Compound	Space group	Functional	Real dielectric function ε1(633 nm)	Imaginary relative permittivity (2nk) at 633 nm
Ag5In	Cmmm	r2SCAN	-17	4.8